DFT results

C₁₅H₁₉NO₃ (P2₁)
functional: r2SCAN+rVV10
average C Bader charge: 0.22 e
average H Bader charge: 0.07 e
average O Bader charge: -1.18 e
average N Bader charge: -1.06 e

BaMgSn₃ (I4̄m2)
functional: r2SCAN
average Ba Bader charge: 1.29 e
average Mg Bader charge: 1.45 e
average Sn Bader charge: -0.91 e

PaNI (R3̄m)
functional: r2SCAN+rVV10
average Pa Bader charge: 2.24 e
average N Bader charge: -1.66 e
average I Bader charge: -0.58 e

Hf3Cu (Pm-3n)
functional: r2SCAN
average Hf Bader charge: 0.52 e
average Cu Bader charge: -1.55 e